## Ba2ZrF8 in Pnma
DFT-r2SCAN results
highest polar longitudinal frequency: 532 cm-1

## MgTiPt6 in P4/mmm
EAM (force field) results
lowest optical phonon at the zone centre (negative if imaginary): 65.11 cm⁻¹